First-principles data

| formula | symmetry | functional | result |
|---|---|---|---|
| Zr2MnNi3 | P63/mmc | GGA-PBE | conventional cell volume (Z = 2) 172.3 Å³ |
| normal spinel MgGa2O4 | - | SevenNet-l3i5 (machine-learned potential) | conventional cell volume (56 atoms) 604.4 Å³ |